First-principles data

r2SCAN+U shifted to the HSE06 gap run on CaMn2F10 (C2) finished: energy at which direct absorption first reaches 1 per micrometre = 4.60 eV, calculated absorption onset relative to the band gap = 0.58 eV, energy at which direct absorption first reaches 10 per micrometre = 5.19 eV, direct contribution to the absorption coefficient at 589 nm = 0.00 per μm, ideal PCE at 0.5 μm absorber thickness (direct transitions only) = 0.0 %
r2SCAN shifted to the HSE06 gap run on thallium palladium gallium fluoride (TlPdGaF6) (P312, No. 149) finished: energy at which direct absorption first reaches 1 per micrometre = 3.84 eV, calculated absorption onset relative to the band gap = 0.06 eV, energy at which direct absorption first reaches 10 per micrometre = 6.26 eV, direct contribution to the absorption coefficient at 589 nm = 0.00 per μm, ideal PCE at 0.5 μm absorber thickness (direct transitions only) = 0.2 %
r2SCAN+U shifted to the HSE06 gap run on Li3NiCoMnO6 (C2) finished: energy at which direct absorption first reaches 1 per micrometre = 3.42 eV, calculated absorption onset relative to the band gap = 0.10 eV, energy at which direct absorption first reaches 10 per micrometre = 3.59 eV, direct contribution to the absorption coefficient at 589 nm = 0.00 per μm, ideal PCE at 0.5 μm absorber thickness (direct transitions only) = 1.5 %
r2SCAN+rVV10 shifted to the HSE06 gap run on C3H10CdCl2O2S (Pna2_1, No. 33) finished: energy at which direct absorption first reaches 1 per micrometre = 5.99 eV, calculated absorption onset relative to the band gap = 0.31 eV, energy at which direct absorption first reaches 10 per micrometre = 6.78 eV, direct contribution to the absorption coefficient at 589 nm = 0.00 per μm, ideal PCE at 0.5 μm absorber thickness (direct transitions only) = 0.0 %